Task: estimate the DFT (r2SCAN) result for AlN3Ta2 (space group R3m, #160).
Answer: ΔE_f -1.20 eV atom⁻¹